First-principles data

According to Tersoff (force field), zinc-blende GaAs (space group F-43m) has a unit-cell volume of 180.6 Å³, a number of formula units Z of 4 and a volume per atom of 22.58 Å³.

According to PET-MAD-S 1.6 (machine-learned potential), orthorhombic barium orthosilicate has a unit-cell volume (28 atoms) of 448.6 Å³ and a volume per atom of 16.02 Å³.

According to PET-MAD-S 1.6 (machine-learned potential), cubic Sr2AlVO6 (space group #225) has a unit-cell volume of 437.1 Å³ and a number of atoms in the cell of 40.

According to DFT (PBEsol), monoclinic SnGe3Se8 (space group #5) has a unit-cell volume of 668.5 Å³ and a number of formula units Z of 2.

According to r2SCAN meta-GGA, tetragonal Cu2BeSnS4 (space group #121) has a unit-cell volume of 293.1 Å³ and a number of atoms in the cell of 16.

At the HSE06 hybrid DFT level, tetragonal LiAgSn2Te2F2 (space group #115) shows a unit-cell volume of 172.9 Å³ and a number of atoms in the cell of 8.

According to r2SCAN+rVV10, hexagonal Zr3AsTe3 (space group #176) has a unit-cell volume (14 atoms) of 402.4 Å³.

At the DFT-LDA level, B4P3Sb (space group P3m1) shows a unit-cell volume (8 atoms) of 102.4 Å³ and a volume per atom of 12.79 Å³.

According to DFT (PBE), AuCu2Sn (space group Ama2) has a unit-cell volume (16 atoms) of 266.4 Å³.

At the DFT (PBE) level, hexagonal KAuTe (space group #194) shows a unit-cell volume of 197.1 Å³ and a number of formula units Z of 2.

According to PET-OMat-S (machine-learned potential), orthorhombic Mn5FeSn2 (space group #38) has a unit-cell volume (Z = 2) of 209.2 Å³.

At the r2SCAN+rVV10 level, monoclinic Tl3AgTe2Se6 (space group #12) shows a unit-cell volume of 648.0 Å³, a number of formula units Z of 2 and a volume per atom of 27.00 Å³.